According to DFT-PBEsol, Cs3 O4 Sb1 in #44 has a unit cell volume (Z = 2) of 415.0 Å³ and a volume per atom of 25.94 Å³.
According to DFT-r2SCAN, B1 O6 Pd1 Ta1 in #15 has a unit cell volume (Z = 16) of 1433 Å³.
At the DFT-PBEsol level, Ba2 Cd1 O6 Te1 in #225 shows a unit cell volume of 579.2 Å³ and a number of formula units Z of 4.
At the DFT-r2SCAN level, Al3 Ba1 in #119 shows a unit cell volume of 836.5 Å³, a number of atoms in the cell of 32 and a volume per atom of 26.14 Å³.
At the r2SCAN+rVV10 level, rock-salt CsH in #225 shows a unit cell volume of 248.4 Å³ and a number of atoms in the cell of 8.
According to DFT-PBEsol, CrB-type YbSi has a unit cell volume (8 atoms) of 178.6 Å³.
According to DFT-PBEsol, ordered PbSe0.5Te0.5 in #166 has a unit cell volume (hexagonal axes, 12 atoms) of 369.9 Å³.
According to DFT-PBEsol, Ni2 S1 Y2 in #166 has a unit cell volume (hexagonal axes) of 279.1 Å³, a number of atoms in the cell of 15 and a volume per atom of 18.61 Å³.
According to DFT (LDA), Ca2 Sr1 Zn1 in #123 has a unit cell volume of 128.6 Å³ and a number of formula units Z of 1.
At the DFT-r2SCAN level, Al1 Gd1 in #63 shows a unit cell volume (16 atoms) of 382.7 Å³.
At the DFT-PBEsol level, Co1 Li1 Sc2 in #225 shows a unit cell volume (16 atoms) of 255.9 Å³ and a volume per atom of 15.99 Å³.
At the PET-MAD-S 1.6 (machine-learned potential) level, Al2 In1 Sb3 in #156 shows a unit cell volume (6 atoms) of 187.5 Å³.
According to DFT (LDA), AuCu3-type UAl3 has a unit cell volume of 73.24 Å³ and a number of formula units Z of 1.
At the GFN1-xTB (tight binding) level, hcp Cu shows a unit cell volume (2 atoms) of 27.98 Å³.
At the DFT-r2SCAN level, CaFeCl5 in C2/c (remark: not the ground state) shows a unit cell volume (28 atoms) of 723.6 Å³.
At the r2SCAN+rVV10 level, At1 H8 N4 P1 in #125 shows a unit cell volume (28 atoms) of 352.8 Å³.
According to DFT-r2SCAN, beta-LiAl has a unit cell volume of 255.2 Å³, a number of atoms in the cell of 16 and a volume per atom of 15.95 Å³.
According to revTPSS, AlB2-type NbB2 in P6/mmm has a unit cell volume (3 atoms) of 27.42 Å³.
At the DFT-PBEsol level, Fe2 Mn1 Ni4 Pt1 in #38 shows a unit cell volume of 184.2 Å³ and a number of formula units Z of 2.
At the DFT-r2SCAN level, As4 Cs1 Sr4 Y1 in #14 shows a unit cell volume (40 atoms) of 1331 Å³.
At the rev-vdW-DF2 level, orthorhombic TlF in #57 shows a unit cell volume of 172.3 Å³, a number of formula units Z of 4 and a volume per atom of 21.54 Å³.
According to DFT-PBE, TiTaO4 in Cmmm has a unit cell volume (Z = 2) of 137.5 Å³ and a volume per atom of 11.46 Å³.
At the mBEEF level, Ge1 Ir1 Zr1 in #62 shows a unit cell volume of 196.6 Å³, a number of atoms in the cell of 12 and a volume per atom of 16.38 Å³.
According to DFT-r2SCAN, rock-salt SnSe in Fm-3m has a unit cell volume of 218.2 Å³, a number of formula units Z of 4 and a volume per atom of 27.27 Å³.
According to rVV10, NiTeBr in R3m has a unit cell volume (hexagonal axes, 9 atoms) of 212.6 Å³ and a volume per atom of 23.62 Å³.
At the MACE-MPA-0 (machine-learned potential) level, WMoSi4 in P-1 shows a unit cell volume (6 atoms) of 81.21 Å³.
At the DFT-r2SCAN level, Te1 Zr3 in #82 shows a unit cell volume (Z = 8) of 735.0 Å³ and a volume per atom of 22.97 Å³.
According to CHGNet 0.3.0+D3(BJ) (machine-learned potential), S in #152 has a unit cell volume (3 atoms) of 74.16 Å³ and a volume per atom of 24.72 Å³.
At the DFT-PBEsol level, antifluorite Li2Se shows a unit cell volume of 210.3 Å³ and a number of atoms in the cell of 12.
According to DFT-PBEsol, Ga4PBiSb2 in P-42m has a unit cell volume of 215.3 Å³ and a number of formula units Z of 1.
According to r2SCAN+rVV10, Cs1 Sb1 in #19 has a unit cell volume of 740.2 Å³ and a number of formula units Z of 8.
According to r2SCAN+rVV10, sodium jarosite (NaFe3(SO4)2(OH)6) has a unit cell volume (hexagonal axes) of 749.6 Å³, a number of atoms in the cell of 78 and a volume per atom of 9.610 Å³.